First-principles data

According to SCAN+rVV10, Cs2AsF5 (I4mm, tetragonal) has a unit cell volume of 346.1 Å³ and a number of atoms in the cell of 16.
According to DFT (r2SCAN), ZrPd7Pt (Imm2, orthorhombic) has a volume of the conventional unit cell (Z = 2) of 278.8 Å³.
According to PET-OMAD-S (machine-learned potential), MgHfAs2 (R3m, rhombohedral) has a volume of the conventional unit cell (hexagonal axes) of 246.4 Å³ and a number of atoms in the cell of 12.
According to DFT (PBEsol), MgPdIn (F-43m, cubic) has a unit-cell volume of 249.1 Å³ and a number of formula units Z of 4.
At the DFT (PBEsol) level, BST50 (Amm2, orthorhombic) shows a unit cell volume of 246.0 Å³ and a number of atoms in the cell of 20.
At the DFT (PBEsol) level, Lu2O2HF (R3m, rhombohedral) shows a unit cell volume (hexagonal axes) of 215.4 Å³ and a number of atoms in the cell of 18.
According to vdW-DF2, Ta2PtPd (Amm2, orthorhombic) has a unit cell volume (8 atoms) of 142.8 Å³.
At the DFT (PBEsol) level, SrMg2Au (Cmcm, orthorhombic) shows a unit cell volume of 407.6 Å³, a number of formula units Z of 4 and a volume per atom of 25.48 Å³.
According to DFT (r2SCAN), ZrIrCuAl (F-43m, cubic) has a volume of the unit cell of 248.6 Å³ and a number of atoms in the cell of 16.
According to DFT (PBEsol), CaSiO3 (R-3c) has a unit cell volume (hexagonal axes) of 407.3 Å³ and a number of formula units Z of 6.
According to DFT (PBEsol), Cd2ZnSe3 (Cc, monoclinic) has a unit-cell volume (Z = 4) of 624.7 Å³ and a volume per atom of 26.03 Å³.
According to PET-MAD-S 1.6 (machine-learned potential), NbVO5 (Cm, monoclinic) has a volume of the unit cell (Z = 2) of 184.0 Å³ and a volume per atom of 13.14 Å³.